DFT results

Y3Ni4B4N3 (I4/mmm) by r2SCAN meta-GGA → absorptive part of the interband relative permittivity at 3 eV 9.1, absorptive part of the interband relative permittivity at 5 eV 5.2
ScMgAg$_3$ (#63) by r2SCAN meta-GGA → absorptive part of the interband relative permittivity at 0.5 eV 68, absorptive part of the interband relative permittivity at 0.75 eV 43, absorptive part of the interband relative permittivity at 1 eV 43, absorptive part of the interband relative permittivity at 1.25 eV 23, absorptive part of the interband relative permittivity at 1.5 eV 16, absorptive part of the interband relative permittivity at 2 eV 12
radium (#229) by r2SCAN meta-GGA → absorptive part of the interband relative permittivity at 0.5 eV 21, absorptive part of the interband relative permittivity at 0.75 eV 28, absorptive part of the interband relative permittivity at 1 eV 25, absorptive part of the interband relative permittivity at 1.25 eV 19, absorptive part of the interband relative permittivity at 1.5 eV 16, absorptive part of the interband relative permittivity at 2 eV 13
Co$_2$SbTe$_2$ (#194) by r2SCAN+rVV10 → absorptive part of the interband relative permittivity at 3 eV 13, absorptive part of the interband relative permittivity at 5 eV 8.8
L11 NiCu by r2SCAN meta-GGA → absorptive part of the interband relative permittivity at 3 eV 10, absorptive part of the interband relative permittivity at 5 eV 4.8
Pd$_6$PtGe$_2$ (#166) by r2SCAN meta-GGA → absorptive part of the interband relative permittivity at 3 eV 11, absorptive part of the interband relative permittivity at 5 eV 6.1
Zr3IrGa5 (P-62m) by r2SCAN meta-GGA → absorptive part of the interband relative permittivity at 0.5 eV 23, absorptive part of the interband relative permittivity at 0.75 eV 22, absorptive part of the interband relative permittivity at 1 eV 20, absorptive part of the interband relative permittivity at 1.25 eV 18, absorptive part of the interband relative permittivity at 1.5 eV 21, absorptive part of the interband relative permittivity at 2 eV 24
Y$_3$Mg$_2$Zn (#123) by r2SCAN meta-GGA → absorptive part of the interband relative permittivity at 0.5 eV 56, absorptive part of the interband relative permittivity at 0.75 eV 29, absorptive part of the interband relative permittivity at 1 eV 23, absorptive part of the interband relative permittivity at 1.25 eV 27, absorptive part of the interband relative permittivity at 1.5 eV 23, absorptive part of the interband relative permittivity at 2 eV 16
Ti$_2$AuZn (#123) by r2SCAN meta-GGA → absorptive part of the interband relative permittivity at 0.5 eV 63, absorptive part of the interband relative permittivity at 0.75 eV 31, absorptive part of the interband relative permittivity at 1 eV 28, absorptive part of the interband relative permittivity at 1.25 eV 16, absorptive part of the interband relative permittivity at 1.5 eV 16, absorptive part of the interband relative permittivity at 2 eV 15
Ba$_2$Al$_7$Si (#115) by r2SCAN meta-GGA → absorptive part of the interband relative permittivity at 3 eV 17, absorptive part of the interband relative permittivity at 5 eV 4.4
LaPt2Au4 (I4/mmm) by r2SCAN meta-GGA → absorptive part of the interband relative permittivity at 0.5 eV 34, absorptive part of the interband relative permittivity at 0.75 eV 41, absorptive part of the interband relative permittivity at 1 eV 44, absorptive part of the interband relative permittivity at 1.25 eV 38, absorptive part of the interband relative permittivity at 1.5 eV 25, absorptive part of the interband relative permittivity at 2 eV 15
MnFe$_2$ (#139) by r2SCAN meta-GGA → absorptive part of the interband relative permittivity at 0.5 eV 83, absorptive part of the interband relative permittivity at 0.75 eV 69, absorptive part of the interband relative permittivity at 1 eV 51, absorptive part of the interband relative permittivity at 1.25 eV 45, absorptive part of the interband relative permittivity at 1.5 eV 42, absorptive part of the interband relative permittivity at 2 eV 32